[GGA-PBEsol] tetragonal BaGa3Si (space group I4mm, tetragonal): conventional cell volume (Z = 2) = 212.5 Å³
[GGA-PBEsol] triclinic Ag2CdSiSTe3 (space group P1, triclinic): conventional cell volume (Z = 2) = 448.0 Å³
[GGA-PBE] TlNaBa2I6 (space group P4/mmm): conventional cell volume = 606.6 Å³, number of atoms in the cell = 10
[r2SCAN+D3(BJ)] trigonal Pt2Se3Te (space group P3m1, trigonal): conventional cell volume = 130.1 Å³, number of atoms in the cell = 6
[r²SCAN] rhombohedral BaSn (space group R-3m, rhombohedral): conventional cell volume (hexagonal axes, 6 atoms) = 251.7 Å³
[HSE] trigonal Au2Pt7 (space group P-31m, trigonal): conventional cell volume (Z = 1) = 140.6 Å³, volume per atom = 15.62 Å³
[r²SCAN] trigonal MgLuPt2Al2 (space group P-3m1, trigonal): conventional cell volume (Z = 1) = 105.2 Å³, volume per atom = 17.53 Å³
[r²SCAN] orthorhombic La2Ni2Ga (space group Immm, orthorhombic): conventional cell volume = 204.6 Å³, number of formula units Z = 2